First-principles data

Calculations on Mn₃Li₂Cl₈ [Cmce, orthorhombic] with r2SCAN+U yield a formation energy of -1.76 eV/atom.
Calculations on BiScO₃ [P2₁/c, monoclinic] with TM yield a calculated band gap of 2.83 eV.
Calculations on AuCu₄Pd₅Ni₂ [P3̄m1, trigonal] with r2SCAN+DMFT at 600 K with a fixed double counting yield a magnetic ions' share of the states at the poorer edge of the gap by DMFT, taken as 0 if there is no gap or a wide band sets it of 0.00 %.
Calculations on cubic GaP(110) with a cubic CaF₂(110) overlayer with r2SCAN+rVV10 yield a work of separation of 0.807 J/m², a shortest distance across of 2.03 Å and an interface dipole of -2.68 eV.